InAl3Sb2As2 (P1)
functional: PET-OMat-S (machine-learned potential)
volume of the unit cell (16 atoms): 450.7 Å³

trigonal Sn2GeSi (#156)
functional: PBE
unit cell volume: 115.5 Å³
number of formula units Z: 1

orthorhombic SnCaBa4Si8B4O28 (#42)
functional: PBE0
unit cell volume: 2504 Å³
number of formula units Z: 4
volume per atom: 13.61 Å³

tetragonal Cu2AgTlF6 (#125)
functional: r2SCAN
unit cell volume (Z = 2): 265.8 Å³

WIrRh (P21/m)
functional: MACE-MPA-0 (machine-learned potential)
unit cell volume: 88.10 Å³
number of formula units Z: 2

orthorhombic WDyB4 (#55)
functional: r2SCAN
volume of the unit cell (24 atoms): 253.4 Å³

cubic CdSe (#216)
functional: PET-OMAD-S (machine-learned potential)
unit cell volume: 225.2 Å³
number of formula units Z: 4

SrSc2ZrO6 (R32)
functional: PBEsol
unit cell volume (hexagonal axes): 374.1 Å³
number of formula units Z: 3

monoclinic CuPS4 (#15)
functional: r²SCAN+rVV10
volume of the conventional unit cell (Z = 4): 577.2 Å³
volume per atom: 24.05 Å³

tetragonal TaLaPO (#129)
functional: HSE06
cell volume V (8 atoms): 148.8 Å³

KCuMn2F6 (R32)
functional: r2SCAN
conventional cell volume (hexagonal axes, 30 atoms): 405.0 Å³

orthorhombic CuAg7 (#47)
functional: PET-OMAD-S (machine-learned potential)
unit cell volume (Z = 1): 128.0 Å³